| Formula | Symmetry | Functional | Remark | Result |
|---|---|---|---|---|
| rhombohedral Se2 Sm1 Tl1 | R-3m | HSE06 hybrid DFT | - | undoped Seebeck coefficient (c, 900 K) 944 μV/K |
| monoclinic Cu1 Sb1 Se3 Sn1 | P2<sub>1</sub>/m | r²SCAN + SOC | The undoped crystal's own electrons and holes change the coefficient by 10 μV/K or more up to 10¹⁹ per cm³ at 600 K and up to 10²⁰ at 900 K, and the second set's often at heavier doping and lower temperature too. Those values, of which some even have their sign reversed, hang on the gap, and on giving electrons and holes the same relaxation time. r2SCAN usually makes a gap too narrow. HSE06 gives these bands a gap of 0.66 eV | undoped Seebeck coefficient (third, 300 K) -173 μV/K; undoped Seebeck coefficient (third, 600 K) -89 μV/K; undoped Seebeck coefficient (third, 900 K) -42 μV/K |
| monoclinic Bi1 In1 Se2 | C2/m | r²SCAN + SOC | The undoped crystal's own electrons and holes change the coefficient by 10 μV/K or more up to 10²⁰ per cm³ at 300 K, up to 10²⁰ at 600 K and up to 10²⁰ at 900 K, and the second set's often at heavier doping and lower temperature too. Those values hang on the overlap, and on giving electrons and holes the same relaxation time. r2SCAN can close a real gap. HSE06 gives these bands no gap | undoped Seebeck coefficient (best conducting, 300 K) 61 μV/K; undoped Seebeck coefficient (best conducting, 600 K) 99 μV/K; undoped Seebeck coefficient (best conducting, 900 K) 110 μV/K; undoped Seebeck coefficient (second, 300 K) -26 μV/K; undoped Seebeck coefficient (second, 600 K) -50 μV/K; undoped Seebeck coefficient (second, 900 K) -71 μV/K |
| rhombohedral Cd1 Ga4 Sb4 Se1 | R3m | HSE06 + SOC | - | undoped Seebeck coefficient (a, 300 K) -327 μV/K; undoped Seebeck coefficient (a, 600 K) -225 μV/K; undoped Seebeck coefficient (a, 900 K) -205 μV/K; undoped Seebeck coefficient (c, 300 K) -1071 μV/K; undoped Seebeck coefficient (c, 600 K) -570 μV/K; undoped Seebeck coefficient (c, 900 K) -430 μV/K |
| orthorhombic ordered Na<sub>0.5</sub>Li<sub>1.5</sub>Si<sub>3</sub> | Pnma | HSE06 + SOC | - | undoped Seebeck coefficient (300 K) 169 μV/K; undoped Seebeck coefficient (600 K) 53 μV/K |
| monoclinic Ag1 Ca2 O6 Ta1 | P2<sub>1</sub>/m | r²SCAN + SOC | The undoped crystal's own electrons and holes change the coefficient by 10 μV/K or more up to 10¹⁸ per cm³ at 600 K and up to 10¹⁹ at 900 K, and the second set's often at heavier doping and lower temperature too. Those values, of which some even have their sign reversed, hang on the gap, and on giving electrons and holes the same relaxation time. r2SCAN usually makes a gap too narrow. HSE06 gives these bands a gap of 1.67 eV | undoped Seebeck coefficient (600 K) -38 μV/K; undoped Seebeck coefficient (900 K) -97 μV/K |
| tetragonal Ag1 In5 Te8 | P-42m | HSE06 + SOC | - | undoped Seebeck coefficient (a, 600 K) -472 μV/K; undoped Seebeck coefficient (a, 900 K) -336 μV/K; undoped Seebeck coefficient (c, 600 K) -618 μV/K; undoped Seebeck coefficient (c, 900 K) -501 μV/K |
| monoclinic ordered GeTe<sub>0.5</sub>Se<sub>0.5</sub> | Pm | r²SCAN + SOC | The undoped crystal's own electrons and holes change the coefficient by 10 μV/K or more up to 10¹⁸ per cm³ at 300 K, up to 10¹⁹ at 600 K and up to 10²⁰ at 900 K, and the second set's often at heavier doping and lower temperature too. Those values hang on the gap, and on giving electrons and holes the same relaxation time. r2SCAN usually makes a gap too narrow. HSE06 gives these bands a gap of 0.11 eV | undoped Seebeck coefficient (best conducting, 300 K) -96 μV/K; undoped Seebeck coefficient (best conducting, 600 K) 121 μV/K; undoped Seebeck coefficient (best conducting, 900 K) 107 μV/K; undoped Seebeck coefficient (second, 300 K) 44 μV/K; undoped Seebeck coefficient (second, 600 K) -24 μV/K; undoped Seebeck coefficient (second, 900 K) 9 μV/K |
| InGaTe3 | Cc | HSE06 + SOC | - | undoped Seebeck coefficient (600 K) -121 μV/K; undoped Seebeck coefficient (900 K) -156 μV/K |
| rhombohedral Cu1 Sc1 Te2 | R3m | r²SCAN + SOC | The undoped crystal's own electrons and holes change the coefficient by 10 μV/K or more up to 10¹⁹ per cm³ at 300 K, up to 10²⁰ at 600 K and up to 10²⁰ at 900 K, and the second set's often at heavier doping and lower temperature too. Those values, of which some even have their sign reversed, hang on the overlap, and on giving electrons and holes the same relaxation time. r2SCAN can close a real gap. HSE06 gives these bands a gap of 0.40 eV | undoped Seebeck coefficient (300 K) -18 μV/K; undoped Seebeck coefficient (600 K) -9 μV/K; undoped Seebeck coefficient (900 K) -7 μV/K |
| hexagonal Cu1 Pb1 Pr1 | P6<sub>3</sub>/mmc | HSE06 hybrid DFT | - | undoped Seebeck coefficient (300 K) -5 μV/K; undoped Seebeck coefficient (600 K) -12 μV/K; undoped Seebeck coefficient (900 K) -18 μV/K |
| orthorhombic N5 Na1 Ta3 | Cmcm | HSE06 + SOC | - | undoped Seebeck coefficient (600 K) 8 μV/K; undoped Seebeck coefficient (900 K) 9 μV/K |